DFT results

- B4Fe2Ta (Immm): BEEF-vdW (remark: other calculations of this phase find no net moment) net moment 1.93 μB/formula unit
- BaCoSiO4 (I-4): r2SCAN+U (remark: the magnetic order is undecided) net magnetic moment 3.00 μB per formula unit
- As2BiMnO8 (I-4m2): r2SCAN+U net magnetisation 4.67 μB per formula unit
- CoFe2Pt2Ru3 (Pmm2): PW91 (remark: another spin order may be lower) total spin moment 5.91 μB per formula unit
- InNaSe2 (R-3m): r2SCAN+rVV10 net moment 0.00 μB/formula unit
- O4S4TiZr3 (R3): r²SCAN magnetic moment 0.00 μB/formula unit
- LiCrBr4 (I-4): r²SCAN magnetic moment per formula unit 0.00 μB
- LaNi2Al3 (P6/mmm): r²SCAN total magnetic moment per formula unit 0.00 μB
- Sc10Te19 (P42/n): r2SCAN+rVV10 net magnetic moment 0.00 μB per formula unit
- O11Zr6 (Pmm2): r²SCAN total magnetization per formula unit 0.00 μB
- pyrochlore Hg2O7Ru2: r2SCAN+rVV10 magnetic moment 0.00 μB per formula unit
- CuFeMnTe3 (Imm2): r²SCAN total magnetic moment 0.00 μB/formula unit
- O4TaV (I-4m2): LAK (remark: other calculations of this phase find no net moment) magnetic moment 2.00 μB per formula unit
- CrN2W (Cmcm): r²SCAN magnetic moment per formula unit 0.00 μB
- B6Gd2Re3 (C2/c): r²SCAN net magnetisation 13.90 μB per formula unit
- CaCoLa2O6 (P21/c): r2SCAN+U (remark: the magnetic order is undecided) total magnetic moment per formula unit 1.0 μB
- BaFe(AsO4)2 (C2/m): r2SCAN+U total magnetic moment 0.00 μB per formula unit
- Ni8Zn5B4 (Cmmm): GGA-PBE net moment per formula unit 0.00 μB
- Co3HgO6 (C2/m): r2SCAN+U net magnetic moment 0.00 μB per formula unit
- Ba8PdZn2 (C2/m): r²SCAN total spin moment per formula unit 0.00 μB
- InLi2Pt (F-43m): GGA-PBEsol magnetic moment 0.00 μB per formula unit
- LaMnO6Te (C2/c): r²SCAN total magnetic moment 0.00 μB per formula unit
- BaGe2O4 (P21/c): r²SCAN total spin moment per formula unit 0.00 μB
- HfVSeTe3 (Pm): r2SCAN+SOC (remark: another spin order may be lower) magnetic moment 1.49 μB per formula unit
- K3Ca(AsO4)2 (C2/m): r²SCAN net moment per formula unit 1.00 μB
- Si3O3N2 (Cmc21): r²SCAN magnetic moment 0.00 μB per formula unit
- CoIrNb2Si4Zr2 (C222): DFT-LDA (remark: another spin order may be lower) net magnetisation 1.04 μB per formula unit
- CaGe4Mn4Sr (Cmmm): HSEsol (remark: another spin order may be lower) magnetic moment per formula unit 16.68 μB
- Cr2FeSe4 (C2/m): HSE (remark: other calculations of this phase find no net moment) total magnetic moment per formula unit 10.00 μB
- As3Nb4 (Cmcm): GGA-PBEsol magnetic moment per formula unit 0.00 μB
- O7Ru2W (P-1): r2SCAN+rVV10 net magnetic moment 2.0 μB/formula unit
- Cr2MgNiO8 (C2/m): PBE+U (remark: another spin order may be lower) total magnetic moment per formula unit 2.00 μB